DFT results

Q: What does optB88-vdW give for monoclinic Hf₃Zr₅S₄ (Cm, #8) (remark: doubtful: it includes the strain energy of another functional's geometry)?
A: The energy of mixing from Zr2S and Hf2S in the P-3m1 structure is 0.768 meV/atom.